{"compound": "Ti6C5S", "space_group": "No. 12", "method": "r2SCAN", "cell volume V [Å³]": 263.5, "number of formula units Z": 2, "volume per atom [Å³]": 10.98}
{"compound": "AgAlCl3I", "space_group": "No. 1", "method": "HSE06", "cell volume V [Å³]": 212.4, "number of atoms in the cell": 6}
{"compound": "Si2CO6", "space_group": "C222", "method": "r2SCAN", "cell volume V (18 atoms) [Å³]": 207.6}
{"compound": "MgAl2Te4", "space_group": "Pc", "method": "r2SCAN+rVV10", "cell volume V [Å³]": 451.2, "number of formula units Z": 2, "volume per atom [Å³]": 32.23}
{"compound": "CoThCl6", "space_group": "P21/c", "method": "r2SCAN+U", "cell volume V [Å³]": 1757, "number of atoms in the cell": 64}
{"compound": "cesium sodium cerium fluoride (Cs5Na4Ce3F18)", "space_group": "No. 1", "method": "r2SCAN+U", "cell volume V (Z = 1) [Å³]": 579.3}
{"compound": "LaIr5Si2", "space_group": "Immm", "method": "r2SCAN", "cell volume V [Å³]": 260.3, "number of atoms in the cell": 16}
{"compound": "SbAlPAs", "space_group": "No. 9", "method": "LDA", "cell volume V [Å³]": 349.1, "number of formula units Z": 4, "volume per atom [Å³]": 21.82}
{"compound": "Ni3Sn", "space_group": "P63/mmc", "method": "LDA", "cell volume V (Z = 2) [Å³]": 96.48}
{"compound": "K2Mg(NH2)4", "space_group": "No. 14", "method": "r2SCAN", "cell volume V (Z = 4) [Å³]": 662.4}
{"compound": "orthorhombic Ni2Si", "method": "HSE06", "cell volume V [Å³]": 128.5, "number of atoms in the cell": 12}
{"compound": "NOF3", "space_group": "No. 205", "method": "r2SCAN+rVV10", "cell volume V [Å³]": 493.2, "number of formula units Z": 8}
{"compound": "scandium manganese silicide (ScMnSi)", "space_group": "No. 129", "method": "PBEsol", "cell volume V (6 atoms) [Å³]": 93.00, "volume per atom [Å³]": 15.50}
{"compound": "intermetallic NbRh3Ga2", "space_group": "No. 123", "method": "r2SCAN", "cell volume V [Å³]": 85.24, "number of atoms in the cell": 6}
{"compound": "titanium tantalum carbide (Ti7Ta2C6)", "space_group": "No. 148", "method": "r2SCAN", "cell volume V (hexagonal axes, 45 atoms) [Å³]": 552.1}
{"compound": "intermetallic PrPd2Hg4Tl3", "space_group": "No. 38", "method": "PBEsol", "cell volume V [Å³]": 446.8, "number of formula units Z": 2}
{"compound": "intermetallic PtTl2", "space_group": "No. 225", "method": "r2SCAN+rVV10", "cell volume V (Z = 4) [Å³]": 288.2, "volume per atom [Å³]": 24.02}
{"compound": "strontium palladium germanide (Sr2Pd3Ge)", "space_group": "No. 166", "method": "r2SCAN", "cell volume V (hexagonal axes) [Å³]": 366.2, "number of atoms in the cell": 18}
{"compound": "intermetallic ZrIn3", "space_group": "No. 139", "method": "r2SCAN", "cell volume V (8 atoms) [Å³]": 179.0, "volume per atom [Å³]": 22.37}
{"compound": "Zn2SSe", "space_group": "No. 156", "method": "PBEsol+D3(BJ)", "cell volume V [Å³]": 80.41, "number of formula units Z": 1}
{"compound": "PbZnSSe", "space_group": "No. 156", "method": "MACE-MPA-0 (machine-learned potential)", "cell volume V (4 atoms) [Å³]": 113.5}
{"compound": "Ta2NbCN2", "space_group": "Pm", "method": "PET-OMat-S (machine-learned potential)", "cell volume V [Å³]": 71.01, "number of atoms in the cell": 6, "volume per atom [Å³]": 11.83}
{"compound": "SrFeC", "space_group": "P21/c", "method": "r2SCAN", "cell volume V (12 atoms) [Å³]": 205.7}
{"compound": "Y3Sb2Se", "space_group": "No. 71", "method": "HSE12s+SOC", "cell volume V [Å³]": 332.2, "number of formula units Z": 2}